At the DFT (r2SCAN) level, SrAg2V4O12 [P4/nbm] shows an O c-axis RMS displacement at 298 K of 0.118 Å and a r.m.s. amplitude of thermal vibration of O transverse to the c-axis at T = 298 K of 0.118 Å.
At the DFT (r2SCAN) level, Na8Ga2O7 [P21/c] shows a calculated minimum direct energy gap of 3.01 eV.
At the r2SCAN+U level, orthorhombic CrCa2O4 [Pna2_1, no. 33] shows an electron effective mass for density of states calculations of 9.9 m0, a conduction-band effective DOS at 300 K of 7.8e+20 per cm³, an energy distance to the next-lowest conduction band with the same spin orientation of 0.00 eV, an energy offset to the CBM of the other spin channel of 0.21 eV, a mh of 14 m0 and an effective hole mass for density of states calculations of 8.9 m0.
According to hybrid DFT (HSE06), trigonal Ag2EuBaP2 [P-3m1, no. 164] has a calculated minimum direct energy gap of 0.74 eV.
According to HSE06+D3(BJ), monoclinic TiSe3 [P2_1/m, no. 11] has a calculated band gap of 0.26 eV.
According to DFT (r2SCAN), monoclinic ZnAg2SiO4 [Pc, no. 7] has an average Ag Bader charge of 0.64 e, an average Zn Bader charge of 1.35 e, an average Si Bader charge of 3.30 e and an average O Bader charge of -1.48 e.
According to r2SCAN+rVV10, orthorhombic Ac3SbN2 [Cmcm, no. 63] has an E_above_hull of 32 meV atom⁻¹, a cohesive energy (E_coh) of 5.35 eV per atom, a crystal density of 7.74 g/cm^3 and a formation energy E_f calculated with spin–orbit coupling (SOC) of -1.370 eV per atom.
At the r2SCAN+rVV10 level, orthorhombic InSr2As2 [Cmc2_1, no. 36] shows an electric field gradient Vzz at In of 2.86 ×10²¹ V/m², a quadrupole asymmetry parameter for indium of 0.92, a magnitude of the In quadrupole coupling constant of 53.5 MHz and a maximum indium nuclear quadrupole resonance (NQR) frequency of 8.26 MHz.
At the r2SCAN+rVV10 level, Fm-3m LaSe(100) on Fm-3m BaS(100) shows a minimum atom–atom distance between film and substrate of 3.24 Å and an interface dipole (ID) of 0.322 eV.
According to DFT (r2SCAN), AgZn5C3 [P-3] has a formation energy from the elements of 0.05 eV per atom.
At the HSE12 level, a two-dimensional structure of monoclinic Mo4WS4Se6 [Cm, no. 8] (2-layer-thick film) (remark: doubtful) shows a conduction band minimum below the vacuum level of 4.22 eV.
According to HSE06+SOC, conduction-band electrons in trigonal MgCa2BaSi2O8 [P-3m1, no. 164] has a peak τ-scaled power factor σS²/τ at 300 K of 2.7 ×10¹⁰ W/(m K² s), a peak τ-scaled power factor σS²/τ at 600 K of 8.8 ×10¹⁰ W/(m K² s) and a peak τ-scaled power factor σS²/τ at 900 K of 17 ×10¹⁰ W/(m K² s).
At the DFT-PBEsol level, tetragonal Ru2Si [I4/mmm, no. 139] (at the lattice parameters of Pt2Si) shows a nearest-neighbor distance averaged over all atoms of 2.463 Å and a mean distance between the ruthenium site and the 10 closest atoms of 2.691 Å.
At the G0W0+BSE level, RbAgCaH4 [I4mm] (on the lattice of RbKCaH4) shows a ground-state direct-exciton binding energy of 0.933 eV, an energy of the lowest optically active exciton of 3.285 eV and a real part of the complex refractive index at 589 nm with excitonic effects of 2.071.
According to r2SCAN+rVV10 with HSE06 band edges, R-3m YOF (01-12) with a C2/c Bi2Se3O10 (110) overlayer has a valence-band offset (Bi2Se3O10 minus YOF) of 0.39 eV.
According to DFT (r2SCAN), monoclinic AmB2F8 [C2/m, no. 12] has an E_above_hull of 0.0 meV atom⁻¹, a cohesive energy (E_coh) of 5.30 eV per atom, a crystal density of 5.33 g/cm^3 and a formation energy E_f calculated with spin–orbit coupling (SOC) of -3.301 eV per atom.
At the DFT (r2SCAN) level, BaHgSe2 [Amm2] shows a frequency of the lowest Γ-point optical mode (negative values denote imaginary frequencies) of 23.78 1/cm, a mean high-frequency relative permittivity of 6.704 and an orientationally averaged refractive index in the long-wavelength limit of 2.589.
According to DFT (r2SCAN), orthorhombic ordered Cu3Sn0.5Si0.5 [Pmm2, no. 25] has an imaginary part of the interband dielectric function at 0.5 eV of 79, an imaginary part of the interband dielectric function at 0.75 eV of 34, an imaginary part of the interband dielectric function at 1 eV of 16, an imaginary part of the interband dielectric function at 1.25 eV of 7.9, an imaginary part of the interband dielectric function at 1.5 eV of 5.8 and an imaginary part of the interband dielectric function at 2 eV of 13.
At the optB88-vdW level, Ag10PtAu [Fmmm] shows a density of states within about 0.4 eV of the Fermi energy of 0.277 states/eV per atom.
According to r2SCAN+U+rVV10, monoclinic CdCuCl4 [C2/c, no. 15] has a volume of 22.7 Å3/atom.
At the DFT (r2SCAN) level, tetragonal PdRhMg6 [I4/mmm, no. 139] shows an electric field gradient Vzz at Rh of 1.40 ×10²¹ V/m², a quadrupole asymmetry parameter for rhodium of 0.00, an electric field gradient Vzz at Pd of 5.13 ×10²¹ V/m², a quadrupole asymmetry parameter for palladium of 0.00, a magnitude of the Pd quadrupole coupling constant of 81.9 MHz and a maximum palladium nuclear quadrupole resonance (NQR) frequency of 24.6 MHz.
According to HSE06+SOC, conduction-band electrons in 1T-TiSe2 has a Seebeck coefficient (1e+18 cm⁻³ doping, 900 K) of -16 uV/K, a Seebeck coefficient (1e+19 cm⁻³ doping, 900 K) of -18 uV/K, a Seebeck coefficient (1e+20 cm⁻³ doping, 900 K) of -34 uV/K and a Seebeck coefficient (1e+21 cm⁻³ doping, 900 K) of -96 uV/K.
According to DFT (r2SCAN), tetragonal CuPd6Ni [P4/mmm, no. 123] has a DOS(EF) of 1.06 per eV per atom.
At the r2SCAN+rVV10 shifted to the HSE06 gap level, C15H12BrNO [P21] shows a calculated energy difference ΔE (absorption onset minus band gap) of 0.00 eV, a direct optical absorption onset E_onset at 10 μm⁻¹ of 2.63 eV, an optical absorption coefficient for vertical transitions at a wavelength of 589 nm of 0.00 per μm and a η_max of an ideal 0.5 μm thick solar cell (direct transitions only) of 9.9 %.